Simulation summary

crystal; symmetry; case; functional; result
SnGeSi6; Pmm2; at 4 GPa; LDA; lowest optical phonon at the zone centre (negative if imaginary) 61.83 cm⁻¹
PbGe2Te3; Cm; -; PBEsol; elastic Debye temperature 178.6 K